With PET-MAD-S 1.6+D3(BJ) (machine-learned potential), we obtain for a sheet of Te2As2Se (R-3m) (2 layers) a cleaving energy of 0.38 J/m2.
Calculations on a sheet of CrS2 (R3m) (4 layers) with r2SCAN+D3(BJ) yield a cleaving energy of 0.45 J/m2.
With r2SCAN+D3(BJ), we obtain for an isolated sheet of ordered HfS0.5Te1.5 (C2/m, #12) (2 layers) a cleaving energy of 0.28 J/m2.
Calculations on a sheet of Ca2CdI6 (P-31m) (1 layer) with HSE06+D3 yield a cleaving energy of 0.12 J/m2.
With r2SCAN+D3(BJ), we obtain for an isolated sheet of MoReSe6Ta (Cm, #8) (3 layers) a cleaving energy of 0.48 J/m2.
Calculations on an isolated sheet of CdI2-type silicon disulfide (2 layers) with HSE06+D3 yield a cleaving energy of 0.27 J/m2.
Calculations on an isolated sheet of diindium pentatelluride (C2/m, #12) (1 layer) with rVV10 yield a cleaving energy of 0.39 J/m2.
Calculations on an isolated sheet of Ag2Cl6Rh (R-3, #148) (2 layers) with DFT-LDA yield a cleaving energy of 0.28 J/m2.